Computed values

cubic Ba6HfO8 (space group Fm-3m) by MACE-MPA-0 (machine-learned potential) => volume of the conventional unit cell 1281 Å³, number of formula units Z 4
rhombohedral Pb5S3Se2 (space group R-3m) by RPBE => volume of the conventional unit cell (hexagonal axes) 871.5 Å³, number of formula units Z 3
orthorhombic Y2Rh4GaB3C2 (space group Amm2) by PET-MAD-S 1.6 (machine-learned potential) => volume of the conventional unit cell 321.3 Å³, number of atoms in the cell 24
chalcopyrite GaAlP2 by r2SCAN+D4 => volume of the conventional unit cell 323.3 Å³, number of atoms in the cell 16
cubic ZrRh2Cd (space group Fm-3m) by DFT (r2SCAN) => volume of the conventional unit cell (Z = 4) 266.4 Å³
tetragonal Sc2MnIr5B2 (space group P4/mbm) by DFT (r2SCAN) => volume of the conventional unit cell 268.2 Å³, number of formula units Z 2
ZnH2 (space group P42/mnm) by DFT (r2SCAN) => volume of the conventional unit cell (6 atoms) 50.88 Å³
hexagonal MoRu2Co (space group P-6m2) by DFT-PBEsol => volume of the conventional unit cell (4 atoms) 52.75 Å³
cubic Ag2P (space group Fm-3m) by DFT-PBEsol => volume of the conventional unit cell (Z = 4) 213.5 Å³
orthorhombic Y2MnCo (space group Amm2) by DFT (r2SCAN) => volume of the conventional unit cell 176.8 Å³, number of atoms in the cell 8
V2NbBC2 (space group P3m1) by RPBE => volume of the conventional unit cell 61.39 Å³, number of formula units Z 1
BaTaNb2O6 (space group Amm2) by MACE-MPA-0 (machine-learned potential) => volume of the conventional unit cell (20 atoms) 273.6 Å³, volume per atom 13.68 Å³
LiNbMnAl (space group F-43m) by DFT (r2SCAN) => volume of the conventional unit cell 234.9 Å³, number of atoms in the cell 16
orthorhombic Ca2TiO4 (space group Pbam) by DFT (r2SCAN) => volume of the conventional unit cell 169.3 Å³, number of formula units Z 2
tetragonal PbF4 (space group I4/mmm) by hybrid DFT (HSE06) => volume of the conventional unit cell (Z = 2) 158.8 Å³
monoclinic CsRbSnSiTe4 (space group P21/c) by r2SCAN+rVV10 => volume of the conventional unit cell 1241 Å³, number of formula units Z 4
tetragonal InAl3P4 (space group I4/mmm) by DFT (r2SCAN) => volume of the conventional unit cell (16 atoms) 277.2 Å³, volume per atom 17.33 Å³
rhombohedral Al2AsSb (space group R3m) by PET-OMat-S (machine-learned potential) => volume of the conventional unit cell (hexagonal axes) 321.6 Å³, number of formula units Z 3
B5C2N5 (space group P3m1) by DFT (r2SCAN) => volume of the conventional unit cell 70.32 Å³, number of formula units Z 1, volume per atom 5.860 Å³
trigonal Sc2InN3 (space group P-3m1) by DFT-PBE => volume of the conventional unit cell 71.85 Å³, number of formula units Z 1, volume per atom 11.97 Å³
orthorhombic PbPd3Te4 (space group Pmmm) by DFT-PBE => volume of the conventional unit cell 254.7 Å³, number of formula units Z 1
monoclinic Ag2In2Se3S (space group C2) by DFT-PBE => volume of the conventional unit cell (16 atoms) 447.2 Å³, volume per atom 27.95 Å³
orthorhombic InBr (space group Cmcm) by AM05 => volume of the conventional unit cell 253.3 Å³, number of formula units Z 4, volume per atom 31.66 Å³
monoclinic La8O8TeSSe2 (space group C2/m) by DFT-PBEsol => volume of the conventional unit cell (40 atoms) 814.2 Å³